Simulation summary

SrNi₂(PO₄)₂ [P1̄]; r²SCAN+U; Neel temperature 6.7 K; T_MFA 18 K; TCW -5.6 K; magnon band width 6.8 meV; highest magnon speed 1.8 km/s
Ba₂OTe(001) (P4/nmm) on a Si₃Ge(110) (P4̄m2) [diamond structure (100)] substrate; r²SCAN+rVV10; work of separation 0.387 J m-2; shortest interfacial contact distance 2.72 Å; interface dipole Δ -1.88 eV